DFT results

crystal & method & remark & result \\
\hline
amorphous germanium-antimony-tellurium (36 at.% Ge, 34 at.% Sb and 30 at.% Te) & r2SCAN+rVV10 & a learned potential made the glass & specific heat capacity in the harmonic approximation at 100 K 0.182 J/(g K); specific heat capacity in the harmonic approximation at 150 K 0.208 J/(g K); specific heat capacity in the harmonic approximation at 200 K 0.219 J/(g K); specific heat capacity in the harmonic approximation at 250 K 0.225 J/(g K); specific heat capacity in the harmonic approximation at 300 K 0.228 J/(g K); specific heat capacity in the harmonic approximation at 400 K 0.231 J/(g K) \\
amorphous tantalum-boron-nitrogen (50 at.% Ta, 22 at.% B and 28 at.% N) & r2SCAN meta-GGA & a learned potential made the glass & specific heat capacity in the harmonic approximation at 500 K 0.231 J/(g K); specific heat capacity in the harmonic approximation at 600 K 0.239 J/(g K) \\
a-Al₂₂.₂Si₁₄.₈O₆₃ & r2SCAN+rVV10 & a learned potential made the glass & specific heat capacity in the harmonic approximation at 100 K 0.241 J/(g K); specific heat capacity in the harmonic approximation at 150 K 0.406 J/(g K); specific heat capacity in the harmonic approximation at 200 K 0.549 J/(g K); specific heat capacity in the harmonic approximation at 250 K 0.668 J/(g K); specific heat capacity in the harmonic approximation at 300 K 0.765 J/(g K); specific heat capacity in the harmonic approximation at 400 K 0.906 J/(g K) \\
a-Al₂₁.₄Hf₁₆.₈O₅₃.₇N₈ & r2SCAN+rVV10 & a learned potential made the glass & specific heat capacity in the harmonic approximation at 100 K 0.136 J/(g K); specific heat capacity in the harmonic approximation at 150 K 0.216 J/(g K); specific heat capacity in the harmonic approximation at 200 K 0.285 J/(g K); specific heat capacity in the harmonic approximation at 250 K 0.339 J/(g K); specific heat capacity in the harmonic approximation at 300 K 0.382 J/(g K); specific heat capacity in the harmonic approximation at 400 K 0.438 J/(g K) \\